Simulation summary

## β-Li2TiO3 in C2/c
HSE06 results
ΔHf: -2.75 eV atom⁻¹
measured: formation enthalpy = -1670.7 kJ/mol (298.15 K)

## AcCoN3 in C2/m
r2SCAN results
ΔHf: -0.57 eV atom⁻¹

## Ba2SrAl3Si3H3 in R3
optB88-vdW results
remark: doubtful: it includes the strain energy of another functional's geometry
ΔHf: -0.54 eV atom⁻¹

## TbNiZn in Cmcm
r2SCAN results
ΔHf: -0.38 eV atom⁻¹

## RbOH in P212121
r2SCAN results
ΔHf: -1.41 eV atom⁻¹
measured: RbOH (P21/m): formation enthalpy = -418.2 kJ/mol (298.15 K)

## CaLaPd in Pnma
r2SCAN results
ΔHf: -0.53 eV atom⁻¹

## Rb4ZnO3 in P63/mmc
r2SCAN results
ΔHf: -1.17 eV atom⁻¹

## TiRu2Al in P4/mmm
PBEsol results
ΔHf: -0.73 eV atom⁻¹

## Hg(IO3)2 in P-3
r²SCAN+rVV10 results
ΔHf: -0.35 eV atom⁻¹

## Na3SbF2 in P-3m1
r2SCAN results
ΔHf: -2.04 eV atom⁻¹

## CdAu2Se4 in P-4
r²SCAN+rVV10 results
ΔHf: -0.18 eV atom⁻¹

## BeHfN2 in P3m1
PBE results
ΔHf: -1.22 eV atom⁻¹

## LiSiBO4 in P3121
r2SCAN results
ΔHf: -2.72 eV atom⁻¹

## AgCoF8 in C2/m
r²SCAN+U results
ΔHf: -1.29 eV atom⁻¹

## Ca3Y6Cu5Si5 in P-6m2
PBEsol results
ΔHf: -0.54 eV atom⁻¹

## Sr2CdN2 in I4/mmm
r²SCAN+rVV10 results
ΔHf: -0.59 eV atom⁻¹

## FeF3 in Immm
r²SCAN+U results
ΔHf: -2.27 eV atom⁻¹
measured: FeF3 (R-3c): formation enthalpy = -1045 kJ/mol (298 K)

## La2Au6SnSiAl2 in C2/m
PBE results
ΔHf: -0.56 eV atom⁻¹

## LuNiOsSi2 in I-4m2
r2SCAN results
ΔHf: -0.79 eV atom⁻¹

## Pt4SiH2 in P4/mmm
r2SCAN results
ΔHf: -0.32 eV atom⁻¹

## KNiPdF5 in Amm2
r²SCAN+U results
ΔHf: -2.14 eV atom⁻¹

## La3Y3FePb2 in P-62m
PBEsol results
ΔHf: -0.32 eV atom⁻¹

## NaBrCl2 in R-3m
r2SCAN results
ΔHf: -1.07 eV atom⁻¹

## cubic perovskite CsPbF3
PET-MAD-S 1.6 (machine-learned potential) results
ΔHf: -2.72 eV atom⁻¹